Calculated properties

DFT (r2SCAN) predicts that Ag2ZnBr4 (P-42m, no. 111) has a volume of the conventional unit cell (7 atoms) of 214.1 Å³. SevenNet-l3i5 (machine-learned potential) gives wurtzite lithium chloride a unit cell volume of 84.68 Å³, a number of formula units Z of 2 and a volume per atom of 21.17 Å³. r²SCAN+U+rVV10 predicts that CuNiBr4 (Pmn2_1, no. 31) has a cell volume of 287.3 Å³ and a number of atoms in the cell of 12. r²SCAN+U predicts that SrFe4V2O12 (R3m, no. 160) has a volume of the conventional unit cell (hexagonal axes) of 724.5 Å³ and a number of atoms in the cell of 57. SevenNet-l3i5 (machine-learned potential) predicts that gallium(III) oxide (Ga2O3) (Ia-3, no. 206) has a unit-cell volume of 832.6 Å³, a number of atoms in the cell of 80 and a volume per atom of 10.41 Å³. MACE-MPA-0 (machine-learned potential) gives IrRh2Zn (Cmmm) a unit cell volume (8 atoms) of 113.5 Å³. DFT (r2SCAN) predicts that MgCu2SnSSe3 (Cm, no. 8) has a cell volume V (16 atoms) of 369.7 Å³ and a volume per atom of 23.11 Å³. DFT (PBE) predicts that RhIrSi (Pnma, no. 62) has a volume of the conventional unit cell of 163.7 Å³ and a number of atoms in the cell of 12. PET-OMat-S (machine-learned potential) gives YLa (P-6m2, no. 187) a volume of the conventional unit cell of 70.44 Å³ and a number of formula units Z of 1. DFT (LDA) gives CrMnSe2 (P4/mmm, no. 123) a cell volume (Z = 1) of 67.30 Å³. r²SCAN+D4 gives sursassite (Mn2Al3Si3O11(OH)3) a unit cell volume of 450.5 Å³ and a number of atoms in the cell of 50. DFT (PBEsol) gives In5BP2As4 (P4mm, no. 99) a conventional cell volume of 252.6 Å³ and a number of formula units Z of 1.